{"compound": "Sr3Pd3Ga2Sn", "space_group": "Cm, #8", "method": "PBEsol", "volume of the conventional unit cell (36 atoms) [Å³]": 815.9, "volume per atom [Å³]": 22.67}
{"compound": "rock-salt gadolinium monoarsenide", "method": "r2SCAN+rVV10", "volume of the unit cell [Å³]": 201.4, "number of formula units Z": 4}
{"compound": "K2Sr(O2)2", "space_group": "Ibam, #72", "method": "r2SCAN", "conventional cell volume [Å³]": 469.0, "number of formula units Z": 4}
{"compound": "4H-tin(IV) sulfide", "method": "r2SCAN+D3(BJ)", "unit cell volume [Å³]": 137.4, "number of atoms in the cell": 6}
{"compound": "Cd4MgS3TeSe", "space_group": "Cm", "method": "PBEsol", "cell volume V [Å³]": 536.2, "number of atoms in the cell": 20, "volume per atom [Å³]": 26.81}
{"compound": "Sr4Rh2ZrO9", "space_group": "P321", "method": "r2SCAN", "unit-cell volume (Z = 3) [Å³]": 663.8}
{"compound": "Sr2P3", "space_group": "Pnna, #52", "method": "r2SCAN", "unit cell volume [Å³]": 492.2, "number of formula units Z": 4}
{"compound": "AgMg2AlTe4", "space_group": "I-4, #82", "method": "HSE06", "volume of the conventional unit cell [Å³]": 516.6, "number of formula units Z": 2}